compound & symmetry & functional & result \\
\hline
Sc6C3As & P2_1/m & DFT (r2SCAN) & cohesive energy 5.75 eV/atom; density 3.97 g/cm³ \\
Cs2RbO & C2/m & r2SCAN+rVV10 & cohesive energy 2.20 eV/atom; density 3.08 g/cm³ \\
BaSr3 & R-3m & DFT (r2SCAN) & cohesive energy 1.85 eV/atom; density 2.88 g/cm³ \\
TiNi2Pt9 & P4/mmm & DFT (r2SCAN) & cohesive energy 5.80 eV/atom; density 18.29 g/cm³; formation energy with spin-orbit coupling -0.360 eV/atom \\